compound	space group	theory	result
hexagonal Zr3P2S3	P-62m	GGA-PBEsol	cell volume (8 atoms) 153.6 Å³; volume per atom 19.19 Å³
tetragonal ordered Ga0.125Al0.875N	P4/mmm	PET-OMat-S (machine-learned potential)	cell volume 137.4 Å³; number of atoms in the cell 16
ZnSnN2	F-43m	GGA-PBE	unit cell volume 902.1 Å³; number of formula units Z 16; volume per atom 14.10 Å³
orthorhombic CuAg	Pmmn	EAM (force field)	unit cell volume 59.72 Å³; number of atoms in the cell 4
ilmenite NaSbO3	R-3	r²SCAN	cell volume (hexagonal axes) 389.1 Å³; number of formula units Z 6
KTi17Ta3C14O10	P-3m1	r²SCAN	cell volume V (Z = 1) 533.2 Å³
hexagonal MgAg6P4	P-6m2	GGA-PBEsol	volume of the conventional unit cell 184.9 Å³; number of formula units Z 1; volume per atom 16.81 Å³
tetragonal Nb4AlB	P4/mcc	r2SCAN+rVV10	cell volume (Z = 2) 185.4 Å³